Simulation summary

Calculations on ordered W₂.₅Mo₀.₅Cr₂ (P4/mmm) with r2SCAN yield an unscreened Drude ħω_p of 4.93 eV, a minimum unscreened plasma energy over polarizations of 4.25 eV, a solar absorptance at zero transmittance of 37 %, a visible transmittance T_vis at a film thickness of 10 nm of 14 %, an energy width ΔE of the hyperbolic window of 0.00 eV and a mean interband ε″ (800–2500 nm) of 56. Calculations on Ca₃GeO (Pnma) (at 300 kelvin) with r2SCAN yield a phonon frequency at which cumulative κ_lat reaches 50% of the total of 94 cm⁻¹ and a phonon frequency at which cumulative κ_lat reaches 90% of the total of 299 cm⁻¹.